Zn2GaTaN4 (space group Pmn21) by DFT (r2SCAN) → maximum longitudinal piezoelectric coefficient e_33* 0.78 C/m2, longitudinal piezoelectric d constant maximised over direction 4.4 pC/N, highest piezoelectric d constant for shear deformation 5.8 pC/N, magnitude of d_h 0.5 pC/N, longitudinal g_max 37.4 mV m/N, highest electromechanical coupling constant K² (thickness mode) 1.9 %
amorphous W60Ni23Mo17 by DFT (r2SCAN) (remark: a learned potential made the glass) → dens. 15.555 g/cc, average coordination number 12.6, average distance between bonded atoms 2.787 angstrom, ΔE_f 0.309 eV per atom
sodium germanate (space group Cmc21, no. 36) by DFT (r2SCAN) → r2SCAN Boltzmann-transport lattice thermal conductivity κ_l along the best-conducting direction at 300 K 6.16 W/m·K
YMg30MnO32 (space group P4/mmm, no. 123) by r2SCAN+U → magnetic moment at the Mn site 3.90 μ_B
ordered ZnS0.2Te0.8 (space group Imm2, no. 44) by DFT (r2SCAN) → lowest zone-center optical phonon frequency (negative if imaginary) 45.35 cm-1, direction-averaged lattice contribution to the thermal conductivity at 300 K 8.441 W/m·K, average κ_L at 300 K (isotopically pure) 8.693 W/m·K
Rb3Ag2RhCl9 (space group P-3m1, no. 164) by r2SCAN+rVV10 → principal EFG component V_zz at the Ag site 0.38 ×10²¹ V/m², (V_xx − V_yy)/V_zz at the Ag site 0.00, principal EFG component V_zz at the Rh site -0.49 ×10²¹ V/m², (V_xx − V_yy)/V_zz at the Rh site 0.00
SrCa3La2Sb2O12 (space group P1) by DFT (r2SCAN) → conduction-band effective mass 0.66 mₑ
Ti6Co5Ga (space group Immm, no. 71) by DFT (r2SCAN) → magnetic moment 0.45 μB/atom
amorphous C54B26Si11N9 at 2.165 g/cm³ by r2SCAN+rVV10 (remark: a learned potential made the glass; this method failed its lab check; its conductivities tend to be low) → Allen–Feldman thermal conductivity κ_AF at T = 100 K 0.434 W/m·K, Allen–Feldman thermal conductivity κ_AF at T = 150 K 0.727 W/m·K, Allen–Feldman thermal conductivity κ_AF at T = 200 K 0.979 W/m·K, Allen–Feldman thermal conductivity κ_AF at T = 250 K 1.18 W/m·K, Allen–Feldman thermal conductivity κ_AF at T = 400 K 1.56 W/m·K, Allen–Feldman thermal conductivity κ_AF at T = 500 K 1.70 W/m·K
ordered BaTe0.5Se0.5 (space group Pmmn, no. 59) by r2SCAN with spin–orbit coupling → undoped electrical conductivity over relaxation time at 900 K 0.00012 ×10¹⁸ per Ω m s
Pd(001) deposited on LaInO3(100) (orthorhombic perovskite type) by r2SCAN+rVV10 with HSE06 band edges → Φ_Bn 1.92 eV
amorphous As17Ag10S73 by r2SCAN+rVV10 (remark: a learned potential made the glass) → dens. 3.186 g/cc, Young's modulus of elasticity 18.2 GPa, average coordination number 2.59, average distance between bonded atoms 2.301 angstrom, ΔE_f 0.0286 eV per atom
Sc5Ru3 (space group P63/mcm, no. 193) by DFT (r2SCAN) → imaginary dielectric function ε_2 (interband only) at 3 eV 23, imaginary dielectric function ε_2 (interband only) at 5 eV 7.3
Sr2Fe2OS2F2 (space group I4/mmm) by DFT (r2SCAN) → NN Fe–O separation 2.01 angstrom, NN Sr–F separation 2.47 angstrom, NN Fe–S separation 2.62 angstrom
YSc5Cu6 (space group Immm, no. 71) by DFT (r2SCAN) → C11 147 GPa, C12 68.2 GPa, C13 59.8 GPa, C22 138 GPa, C23 67.6 GPa, C33 142 GPa
Mg2YbWO6 (space group R3), on the lattice of Mg2ScWO6 by DFT (r2SCAN) → average nearest-neighbor distance 1.972 angstrom, average distance from the Yb site to its 6 nearest neighbors 2.306 angstrom
Zr4TiZn5 (space group P4/mmm) by hybrid DFT (HSE06) → theoretical energy gap 0.00 eV
C12H8N2NaO8P (space group P-1) by r2SCAN+rVV10 → E_above_hull 414 meV atom⁻¹, atomization energy per atom 5.10 eV per atom, crystallographic density D_x 1.86 g/cc
Fr2PtH2 (space group I4/mmm, no. 139) by r2SCAN+rVV10 → enthalpy of formation -0.34 eV per atom
ZrTaPt4 (space group C2/m, no. 12) by DFT (r2SCAN) → NN Ta–Pt separation 2.74 angstrom, NN Zr–Pt separation 2.83 angstrom
Ba2HgCu (space group R3m) by hybrid DFT (HSE06) → atomic volume 41.7 Å3/atom
alpha-quartz silica, (C_O + Zr_Si) complex by hybrid DFT (HSE06) (remark: C_O–Zr_Si(-1) has rearranged away from the named sites; C_O–Zr_Si(-2) has rearranged away from the named sites) → (−2/−1) CTL above the VBM 4.94 eV, (−2/−1) CTL below the CBM 2.84 eV
Sc3PdZn3Ge2 (space group P-62m, no. 189) by DFT (r2SCAN) → germanium 4s occupation number per atom 1.5, occupied Ge 4s band center relative to the Fermi level -9.08 eV, germanium 4p occupation number per atom 3.7, occupied Ge 4p band center relative to the Fermi level -2.91 eV
lithium thioindate (space group Pna21, no. 33) by DFT (r2SCAN) → C11 68.1 GPa, C12 30.8 GPa, C13 24.6 GPa, C22 58.2 GPa, C23 23.9 GPa, C33 73.2 GPa